Calculated properties

compound & space group & theory & result \\
\hline
trigonal ScHgAgI$_{6}$ & P312 & r²SCAN+rVV10 & cell volume 316.1 Å³; number of atoms in the cell 9; volume per atom 35.12 Å³ \\
rhombohedral BSe & R$\bar{3}$m & r²SCAN+D3(BJ) & cell volume (hexagonal axes) 194.1 Å³; number of atoms in the cell 12 \\
hexagonal AlTlO$_{2}$ & P6$_{3}$/mmc & PET-OMAD-S (machine-learned potential) & cell volume 100.9 Å³; number of atoms in the cell 8 \\
monoclinic AmBiBa$_{2}$O$_{6}$ & C2/m & DFT (r2SCAN) & cell volume (20 atoms) 335.0 Å³; volume per atom 16.75 Å³ \\
tetragonal Al$_{2}$V$_{2}$Zr & P4/mbm & hybrid DFT (HSE06) & cell volume (Z = 2) 159.4 Å³ \\
tetragonal scheelite VBiO$_{4}$ & I4$_{1}$/a & r²SCAN+U & cell volume 305.0 Å³; number of formula units Z 4 \\
Os3As2 & P-3m1 & DFT (LDA) & cell volume (Z = 1) 76.12 Å³ \\
trigonal Al$_{2}$SrSi$_{2}$ & P$\bar{3}$m1 & DFT-PBE & cell volume 113.7 Å³; number of formula units Z 1 \\
monoclinic NbSe$_{2}$I$_{2}$ & C2/m & r²SCAN+rVV10 & cell volume 605.4 Å³; number of formula units Z 4; volume per atom 30.27 Å³ \\
cubic SiF$_{4}$ & F$\bar{4}$3m & DFT (r2SCAN) & cell volume 556.2 Å³; number of formula units Z 4; volume per atom 27.81 Å³ \\
CdPb4Te2Se3 & Cm & PET-OMat-S (machine-learned potential) & cell volume 631.7 Å³; number of atoms in the cell 20; volume per atom 31.58 Å³ \\
ReFeCoGe & F-43m & DFT-PBEsol & cell volume 196.1 Å³; number of atoms in the cell 16 \\
VLuO$_{3}$ perovskite & - & DFT-PBE & cell volume (20 atoms) 221.4 Å³; volume per atom 11.07 Å³ \\
hexagonal Ga$_{2}$Y & P6/mmm & DFT (r2SCAN) & cell volume (3 atoms) 62.46 Å³ \\
rhombohedral Ga$_{12}$Rh$_{6}$La & R$\bar{3}$m & DFT (r2SCAN) & cell volume (hexagonal axes) 949.0 Å³; number of atoms in the cell 57 \\
tetragonal VFeO$_{4}$ & I$\bar{4}$ & r²SCAN+U & cell volume (12 atoms) 261.0 Å³ \\
monoclinic ZnSnGe$_{2}$N$_{4}$ & Cm & DFT-PBEsol & cell volume (Z = 2) 213.6 Å³; volume per atom 13.35 Å³ \\
tetragonal NpLiAsO & P4/nmm & DFT (r2SCAN) & cell volume 133.0 Å³; number of formula units Z 2; volume per atom 16.62 Å³ \\
hexagonal Co$_{6}$Fe$_{6}$Er$_{2}$P$_{7}$ & P$\bar{6}$ & DFT (r2SCAN) & cell volume 249.1 Å³; number of atoms in the cell 21 \\
trigonal ordered In$_{2.5}$Al$_{0.5}$P$_{2}$Bi & P3m1 & rVV10 & cell volume (12 atoms) 357.1 Å³ \\
trigonal In$_{2}$Ca$_{2}$Se$_{5}$ & P$\bar{3}$m1 & HSE06+D3 & cell volume 258.6 Å³; number of formula units Z 1 \\
orthorhombic AlPt$_{2}$Lu$_{2}$ & Immm & DFT-PBEsol & cell volume 194.0 Å³; number of formula units Z 2 \\
BaCdSn & Imm2 & rev-vdW-DF2 & cell volume 398.1 Å³; number of formula units Z 4 \\
rhombohedral Ti$_{3}$Si$_{4}$C$_{7}$ & R3m & hybrid DFT (HSE06) & cell volume (hexagonal axes, 42 atoms) 478.9 Å³ \\